orthorhombic Cu2HgSnTe2I2 (Pmma, no. 51) / r²SCAN / net moment: 0.00 μB/formula unit